Mg6W3O14N in No. 8, middle pair; r²SCAN; calculated widest gap near the Fermi level 2.187 eV; calculated gap between filled and empty levels 2.187 eV
HgGa4Sb4Te in No. 160; HSE06; formation energy -0.25 eV/atom
(010)-oriented LuPS4 surface in No. 14, terminated by a half-occupied layer of S, with a half-occupied layer of S, Lu, PS, 2 S, PS, Lu, 2 S, 2 S and Lu beneath, from the bulk band edges; HSE06; surface ionization energy 7.24 eV
K2MnSe2S in No. 2; r²SCAN+rVV10; energy above hull 115 meV/atom; cohesive energy 3.34 eV/atom; density 3.15 g/cm³
Ga0.733Bi1.267Te3 in No. 166, chemically disordered alloy; r²SCAN+rVV10 (remark: The cell didn't keep the structure that is given, since its atoms moved up to 1.1 Å from their sites, so its values are those of a distorted form); mixing energy 6.2 meV/atom; interaction parameter 0.067 eV per shared site; density 6.79 g/cm³; volume above Vegard's law 7.9 %
AgZn8 in No. 12; r²SCAN; resistivity times mean free path along worst axis 13.9 ×10⁻¹⁶ Ω m²
MgCd4Se5 in R3m; r²SCAN+rVV10; vibrational free energy (50 K) 24 meV/atom; vibrational free energy (100 K) 17 meV/atom; vibrational free energy (200 K) -9 meV/atom; vibrational free energy (298 K) -47 meV/atom; vibrational free energy (600 K) -206 meV/atom; vibrational free energy (1000 K) -476 meV/atom
V2Fe in No. 164, under 2.5 GPa; HSEsol; lowest optical phonon at the zone centre (negative if imaginary) 271.6 cm⁻¹
Zr3Mn8Al in No. 156; r²SCAN; calculated band gap 0.00 eV
Sc3Mg2Ru in P4/mmm; r²SCAN; unscreened plasma energy of free electrons 3.25 eV; least unscreened plasma energy over polarisations 2.88 eV; lowest plasmon 12.14 eV; plasmonic quality −ε1/ε2 at 633 nm 0.18; sunlight absorbed by an opaque piece 43 %; daylight through a 10 nm film 29 %
MgNb3O8 in No. 8; r²SCAN; hole mass (along b) 0.76 m_e; hole mass (along a) 0.77 m_e
ZrSn3 in No. 63; r²SCAN; states at Fermi level with spin-orbit coupling 0.32 per eV per atom
Er5Pd2In4 in Pbam; r²SCAN; elastic constant (C11) 122 GPa; elastic constant (C12) 48.0 GPa; elastic constant (C13) 58.5 GPa; elastic constant (C22) 140 GPa; elastic constant (C23) 57.5 GPa; elastic constant (C33) 99.4 GPa
monolayer HfS2 stacked on monolayer TeO2; r²SCAN+rVV10 with HSE06 band edges (remark: this method failed a lab check: barrier for holes); hole barrier from the lower sheet into the upper 0.277 eV
hexagonal CdTe, +3% [11-20]/[1-100] shear strain; PBEsol; lowest optical phonon at the zone centre (negative if imaginary) 26.19 cm⁻¹
Ta3NiB3 in No. 63; r²SCAN; states at Fermi level with spin-orbit coupling 0.46 per eV per atom; cohesive energy with spin-orbit coupling 7.30 eV/atom
(11-23)-oriented α-Hg surface; r²SCAN+rVV10 (remark: perhaps lowered by a distortion); surface energy 0.53 J/m2
Y3IrIn5 in No. 189; r²SCAN; colour CIELAB (L*) 75; colour CIELAB (a*) 4; colour CIELAB (b*) -2; colour CIELAB (C*) 5
Ag3TcBr2F6 in No. 12; r²SCAN; quadrupole coupling size (Br) 148 MHz; highest NQR line (Br) 82.1 MHz
Pb2CdO2I2 in C2/m, sheet, 1 layer; HSE06 (remark: doubtful: it includes the strain energy of another functional's geometry); formation energy -0.99 eV/atom
TlAg2ReBr8 in No. 10; r²SCAN+rVV10; volume 28.4 Å³/atom
CaRh3GaGe in P-6m2; r²SCAN; states at the Fermi level 0.46 per eV per atom
NbVP2S6 in No. 5; r²SCAN; shear modulus 13 GPa; Young's modulus 33 GPa
szomolnokite (FeSO4·H2O) in C2/c; r²SCAN+U; electron mass (along b) 31 m_e; electron mass (at 17° from c) 36 m_e
Fr3Lu(PO4)2 in No. 164; r²SCAN; electrons per atom (filled shells, Lu 5d) 1.2; band centre from the valence band top (filled shells, Lu 5d) -3.63 eV; electrons per atom (filled shells, Lu 4f) 14; band centre from the valence band top (filled shells, Lu 4f) -1.92 eV; electrons per atom (filled shells, P 3p) 1.1; band centre from the valence band top (filled shells, P 3p) -4.75 eV
Sc2SeI4 in I4/mmm; optB88-vdW; volume 31.1 Å³/atom
YHf2Zn6 in P6/mmm; r²SCAN; states at the Fermi level per eV per atom of its element (Y 4d) 0.86; states at the Fermi level per eV per atom of its element (Hf 5d) 1.01; states at the Fermi level per eV per atom of its element (Zn 3d) 0.015
(10-11)-oriented Bi2Si3O9 surface in No. 176, SiO-terminated, with O beneath; r²SCAN; outer atoms move out from slab middle (Si) -1.21 Å; outer atoms move out from slab middle (O) 0.12 Å
Ca2ScWO6 in No. 12; r²SCAN+U; electrons per atom (filled shells, Sc 3d) 1.2; band centre from the valence band top (filled shells, Sc 3d) -4.75 eV; electrons per atom (filled shells, W 5d) 3.3; band centre from the valence band top (filled shells, W 5d) -5.41 eV; electrons per atom (filled shells, O 2p) 5.1; band centre from the valence band top (filled shells, O 2p) -4.24 eV
In(101) on LiCl(001) (rock salt structure); r²SCAN+rVV10 with HSE06 band edges; electron barrier 3.72 eV
CaMgPt2Al in I-4m2; PET-OMAD-S (machine-learned potential) (remark: without LO-TO splitting); highest zone-center phonon 334 cm-1
SnSb2Se3S in No. 71; r²SCAN+rVV10; formation energy -0.21 eV/atom